DFT results

- CrVO4-type InPO4, substitutional tin on the indium site (Sn_In): r²SCAN with HSE06 band edges number of unpaired electrons (q = +1) 0.00, number of unpaired electrons (q = 0) 1, number of unpaired electrons (q = -1) 0.00